First-principles data

[DFT (PBE)] Hg3Ga2S2Cl8 (space group P-3m1, trigonal): unit cell volume (15 atoms) = 507.2 Å³